First-principles data

- cubic NiPd<sub>5</sub>Se<sub>8</sub> (F-43m, #216): r2SCAN meta-GGA optical reflectivity R at 450 nm 53 %, optical reflectivity R at 550 nm 54 %, optical reflectivity R at 633 nm 63 %, optical reflectivity R at 650 nm 63 %
- orthorhombic praseodymium monosilicide (Pnma, #62): r2SCAN meta-GGA optical reflectivity R at 450 nm 45 %, optical reflectivity R at 550 nm 45 %, optical reflectivity R at 633 nm 44 %, optical reflectivity R at 650 nm 44 %
- hexagonal Mg<sub>2</sub>Ga (P-62m, #189): r2SCAN meta-GGA optical reflectivity R at 450 nm 79 %, optical reflectivity R at 550 nm 76 %, optical reflectivity R at 633 nm 74 %, optical reflectivity R at 650 nm 73 %
- tetragonal La<sub>2</sub>Ag<sub>3</sub>ZnSn<sub>4</sub> (P-4m2, #115): r2SCAN meta-GGA optical reflectivity R at 450 nm 56 %, optical reflectivity R at 550 nm 54 %, optical reflectivity R at 633 nm 56 %, optical reflectivity R at 650 nm 56 %
- orthorhombic SrAgGa<sub>2</sub> (Cmcm, #63): r2SCAN meta-GGA optical reflectivity R at 450 nm 56 %, optical reflectivity R at 550 nm 59 %, optical reflectivity R at 633 nm 62 %, optical reflectivity R at 650 nm 63 %
- hexagonal LiSmGe (P-62m, #189): r2SCAN meta-GGA optical reflectivity R at 450 nm 51 %, optical reflectivity R at 550 nm 50 %, optical reflectivity R at 633 nm 50 %, optical reflectivity R at 650 nm 50 %
- tetragonal Sc<sub>2</sub>ZrPdO (P4/mmm, #123): r2SCAN meta-GGA optical reflectivity R at 450 nm 50 %, optical reflectivity R at 550 nm 56 %, optical reflectivity R at 633 nm 46 %, optical reflectivity R at 650 nm 47 %
- monoclinic Ca<sub>3</sub>Zn<sub>4</sub>Ga<sub>2</sub> (C2/m, #12): r2SCAN meta-GGA optical reflectivity R at 450 nm 54 %, optical reflectivity R at 550 nm 64 %, optical reflectivity R at 633 nm 72 %, optical reflectivity R at 650 nm 72 %